Computed values

With r2SCAN+rVV10 with HSE06 band edges, we obtain for a magnesium-on-yttrium antisite defect (MgY) in YMgAlSe4 in Imma, No. 74 (at the defect's most favorable μ limit) (remark: further charges may be stable) a defect formation energy at mid-gap of 0.52 eV.

Calculations on O vacancy in corundum-type In2O3 in R-3c (in the growth that favours it most) with r2SCAN with HSE06 band edges (remark: further charges may be stable) yield a defect formation energy at mid-gap of -1.02 eV.

With r2SCAN with HSE06 band edges, we obtain for hydrogen in an interstitial position (H_i) in cubic Mg2Sn (at the defect's most favorable μ limit) (remark: further charges may be stable) a defect formation energy at mid-gap of 1.79 eV.

Calculations on an arsenic-on-gallium antisite defect (AsGa) in WZ GaAs (at the defect's most favorable μ limit) with r2SCAN with HSE06 band edges (remark: further charges may be stable) yield a defect formation energy at mid-gap of 1.56 eV.

Calculations on an oxygen monovacancy (VO) in ordered Ga1.5Al0.5O3 in R-3, No. 148 (Wyckoff position 18f (0.01, 0.7, 0.12), at the chemical potential limit most favorable to the defect) with r2SCAN with HSE06 band edges (remark: further charges may be stable) yield a defect formation energy at mid-gap of 0.99 eV.

Calculations on an arsenic-for-selenium substitution (AsSe) in K3NbSe4 in Pnma, No. 62 (4c site (0.48, 0.25, 0.08), most favorable growth conditions for this defect) with r2SCAN+rVV10 with HSE06 band edges (remark: further charges may be stable) yield a defect formation energy at mid-gap of 1.11 eV.

With r2SCAN+rVV10 with HSE06 band edges, we obtain for a nitrogen-for-tellurium substitution (NTe) in chalcopyrite AgInTe2 (at the defect's most favorable μ limit) a defect formation energy at mid-gap of 3.11 eV.

Calculations on O vacancy in beta-Sr2SiO4 in P21/c (site 4e at 0.15 0.68 0.64, in the growth that favours it most) with r2SCAN with HSE06 band edges (remark: further charges may be stable) yield a defect formation energy at mid-gap of 0.33 eV.